Calculated properties

With r²SCAN, we obtain for Ra2YMoO6 [Fm-3m] a unit cell volume of 608.7 Å³ and a number of atoms in the cell of 40.

Calculations on CdSiO3 [P21/c] with GGA-PBEsol yield a cell volume V (60 atoms) of 762.0 Å³.

Calculations on trigonal In2N6Sc3Y [#156] with r2SCAN-L yield a unit cell volume (Z = 1) of 148.3 Å³.

Calculations on orthorhombic Ba2Mg3Sr3 [#71] with r²SCAN yield a cell volume V of 692.6 Å³ and a number of formula units Z of 2.

With PET-OMat-S (machine-learned potential), we obtain for rhombohedral C3Tl4 [#166] a unit cell volume (hexagonal axes) of 418.3 Å³, a number of formula units Z of 3 and a volume per atom of 19.92 Å³.

Calculations on monoclinic O2Si [#12] with r2SCAN+rVV10 yield a unit-cell volume (Z = 32) of 1862 Å³ and a volume per atom of 19.40 Å³.

Calculations on rhombohedral F3In [#167] with LDA yield a cell volume (hexagonal axes) of 319.1 Å³ and a number of atoms in the cell of 24.

Calculations on Zr4GaSn3Po4 [P-42m] with r²SCAN yield a volume of the unit cell (12 atoms) of 301.8 Å³ and a volume per atom of 25.15 Å³.

Calculations on monoclinic ordered WS1.5Se0.5 [#8] with PET-OMat-S+D3(BJ) (machine-learned potential) yield a unit-cell volume of 437.3 Å³ and a number of atoms in the cell of 24.

Calculations on monoclinic CSi7 [#6] with r²SCAN yield a volume of the conventional unit cell (Z = 1) of 138.6 Å³.

Calculations on trigonal ReS2Se4Ta2 [#156] with rev-vdW-DF2 yield a cell volume of 192.1 Å³ and a number of atoms in the cell of 9.

With PET-OMat-S (machine-learned potential), we obtain for monoclinic CuRu3W [#8] a cell volume V (10 atoms) of 139.4 Å³.

Calculations on Zr4S5Te3 [Pm] with rev-vdW-DF2 yield a volume of the unit cell of 308.0 Å³ and a number of formula units Z of 1.

Calculations on tetragonal AuInTe2 [#122] with r2SCAN+rVV10 yield a unit-cell volume of 524.3 Å³ and a number of atoms in the cell of 16.

Calculations on tetragonal Hg5Te7Zn2 [#119] with Stillinger-Weber (force field) yield a cell volume V (28 atoms) of 898.0 Å³.

With r2SCANh, we obtain for brookite O2Ti a conventional cell volume of 254.9 Å³ and a number of atoms in the cell of 24.